First-principles data

Q: What does r2SCAN meta-GGA give for tetragonal BaSrCa4Ru8Si8 (P4/mmm, no. 123)?
A: The volume of the conventional unit cell is 432.1 Å³ and the number of formula units Z is 1.

Q: What does DFT (PBEsol) give for monoclinic Rb2TeO2F4 (C2/m, no. 12)?
A: The unit cell volume (Z = 2) is 307.1 Å³.

Task: estimate the MACE-MPA-0 (machine-learned potential) result for Hf4TaVNb2N8 (Fmm2).
Answer: cell volume V (64 atoms) 705.5 Å³ and volume per atom 11.02 Å³

Q: What does r2SCAN+U give for orthorhombic strontium plutonium oxide (Sr5Pu3O12) (Amm2, no. 38)?
A: The volume of the unit cell (40 atoms) is 632.8 Å³.

Task: estimate the HSE06 hybrid DFT result for rhombohedral strontium magnesium bromide (SrMgBr2) (R-3m, no. 166).
Answer: volume of the conventional unit cell (hexagonal axes, Z = 3) 611.5 Å³

Q: What does revPBE give for orthorhombic potassium silver vanadium sulfide (K2AgVS4) (Fddd, no. 70)?
A: The cell volume (Z = 8) is 1900 Å³.

Q: What does r2SCAN+rVV10 give for orthorhombic rubidium silver vanadium sulfide (Rb2AgVS4) (Fddd, no. 70)?
A: The cell volume is 1756 Å³ and the number of atoms in the cell is 64.

Task: estimate the AM05 result for monoclinic hafnium zirconium titanium oxide (HfZrTi2O8) (P2, no. 3).
Answer: unit cell volume 152.9 Å³ and number of formula units Z 1

Task: estimate the DFT (PBEsol) result for trigonal In2AlN2Sb (P-3m1, no. 164).
Answer: conventional cell volume 92.61 Å³, number of formula units Z 1 and volume per atom 15.44 Å³

Q: What does r2SCAN+U give for hexagonal iron scandium oxide (FeScO3) (P6_3/mmc, no. 194)?
A: The volume of the conventional unit cell (Z = 2) is 112.9 Å³.

Q: What does r2SCAN0 give for CsCl-type MgO?
A: The cell volume (Z = 1) is 17.60 Å³.

Task: estimate the HSEsol result for trigonal calcium silver tin telluride (Ca7Ag16SnTe16) (P-3m1, no. 164).
Answer: cell volume 1064 Å³ and number of atoms in the cell 40

Task: estimate the DFT (PBEsol) result for tetragonal W-Ru-Al compound W4Ru5Al (P4/mmm, no. 123).
Answer: unit cell volume 143.0 Å³ and number of formula units Z 1

Task: estimate the PBE+U result for monoclinic manganese lead tin oxide (MnPbSnO5) (C2/m, no. 12).
Answer: unit cell volume (32 atoms) 497.6 Å³

Q: What does SevenNet-0 (machine-learned potential) give for monoclinic AgSeO2F (P2_1/m, no. 11)?
A: The unit-cell volume (Z = 2) is 172.3 Å³.

Task: estimate the vdW-DF3-opt1 result for TaNbO (P4mm).
Answer: conventional cell volume 79.52 Å³ and number of formula units Z 2

Q: What does r2SCAN+D3(BJ) give for rhombohedral BiSbSe2Te (R3m, no. 160)?
A: The volume of the unit cell (hexagonal axes) is 446.9 Å³ and the number of formula units Z is 3.

Task: estimate the vdW-DF-cx result for Ca4Ag3Bi (R-3m).
Answer: unit cell volume (hexagonal axes) 617.2 Å³, number of formula units Z 3 and volume per atom 25.72 Å³

Q: What does HSE06 hybrid DFT give for rhombohedral hafnium niobium tungsten carbide (Hf2Nb2WC5) (R3m, no. 160)?
A: The unit-cell volume (hexagonal axes) is 341.1 Å³ and the number of atoms in the cell is 30.

Task: estimate the r2SCAN+rVV10 result for Rb3Se2S (P-62m).
Answer: volume of the unit cell (12 atoms) 439.4 Å³

Task: estimate the GFN1-xTB (tight binding) result for hexagonal BN (P-6m2, no. 187).
Answer: unit cell volume (Z = 2) 37.04 Å³ and volume per atom 9.261 Å³

Task: estimate the EAM (force field) result for tetragonal Ti-Mo compound TiMo7 (P4/mmm, no. 123).
Answer: unit-cell volume (8 atoms) 126.4 Å³

Q: What does r2SCAN meta-GGA give for orthorhombic ordered Rb0.5K0.5Au (Amm2, no. 38)?
A: The unit-cell volume (8 atoms) is 274.3 Å³ and the volume per atom is 34.29 Å³.

Q: What does r2SCAN meta-GGA give for orthorhombic Sr-Nb compound SrNb (Pbcm, no. 57)?
A: The volume of the unit cell is 1138 Å³ and the number of formula units Z is 16.